crystal & space group & case & theory & result & experiment \\
\hline
FeTe₂ & Pa3̄ & - & r2SCAN meta-GGA & theoretical density 6.97 g/cc; decomposition energy ΔEd (compound minus competing phases) 47 meV/atom; cohesive energy 3.11 eV/atom; electronic DOS g(EF) 0.46 per eV per atom & FeTe2 (Pnnm): cohesive energy 3.02 eV per atom (atomization enthalpy at 298 K, from formation enthalpy); FeTe2 (frohbergite, Pnnm): density 8.057 g/cm³ (calculated from X-ray cell) \\
La2SiI & P63/mmc & - & r2SCAN meta-GGA & formation energy from the elements -1.19 eV/atom & - \\
HfIr₃ & Pm3̄m & +2.4% biaxial strain in the (001) plane & PET-OMAD-S (machine-learned potential) & min. optical phonon freq. at Γ (imag. as negative) 118.8 cm-1 & - \\
Li2HfTeO6 & R3 & - & r2SCANh & atomic volume 10.5 Å^3/atom & - \\
brucite MgH₂O₂ & - & -0.5% uniaxial strain along [11-20] & PBE+rVV10L & calculated direct gap Eg,dir 4.296 eV & - \\
NbAsP & Cm & - & GGA-PBEsol & mean separation ⟨d⟩ between niobium and its 11 closest neighbors 2.789 angstrom & - \\
In₂Al₅PAs₆ & Cm & +3.6% shear strain between [100] and [010] & HSE06@PBE & calculated bandgap 1.82 eV & - \\
ZrP₂O₆F₂ & P3̄m1 & - & derived from perturbation theory for the dielectric response (r2SCAN) & largest principal refractive index 1.69; largest principal value of Z*(Zr) 6.15 e & - \\
CrB-type NbB & Cmcm & -1% uniaxial strain along [010] & SevenNet-0 (machine-learned potential) & min. optical phonon freq. at Γ (imag. as negative) 131.8 cm-1 & - \\
CdZnS₂ & P4̄m2 & +1.2% biaxial strain in the (001) plane & PET-OMAD-S+D3(BJ) (machine-learned potential) & min. optical phonon freq. at Γ (imag. as negative) 67.44 cm-1 & - \\
CaFeO₃ & Pnma & - & PBE+U & theoretical density 4.32 g/cc; electronic DOS g(EF) 0.10 per eV per atom & - \\
RbBi₃O₄Cl₂ & Amm2 & - & r2SCAN meta-GGA & theoretical density 6.81 g/cc; decomposition energy ΔEd (compound minus competing phases) 15 meV/atom; cohesive energy 3.67 eV/atom & - \\